DFT results

Compound; Space group; Method; Result
orthorhombic MnZn3SeTe3; Amm2; PET-OMat-S (machine-learned potential); "unit-cell volume 455.9 Å³; number of formula units Z 2"
tetragonal IrRu; I4_1/amd; DFT-PBEsol; unit-cell volume (Z = 4) 109.4 Å³
tetragonal MnCo5Ge2; P4/mmm; DFT-r2SCAN; "unit-cell volume 91.84 Å³; number of formula units Z 1"
monoclinic GaSn11; Cm; DFT-PBEsol; unit-cell volume (Z = 2) 626.9 Å³
triclinic TiTcO4; P1; r2SCAN+U; "unit-cell volume 236.4 Å³; number of formula units Z 4; volume per atom 9.850 Å³"
orthorhombic MgVO3; Cmcm; DFT-r2SCAN; unit-cell volume (20 atoms) 277.2 Å³
rhombohedral Rb2FeSe2O6; R-3m; DFT-PBEsol; "unit-cell volume (hexagonal axes) 519.7 Å³; number of atoms in the cell 33; volume per atom 15.75 Å³"
CrB-type WB; -; HISS; unit-cell volume (Z = 4) 81.35 Å³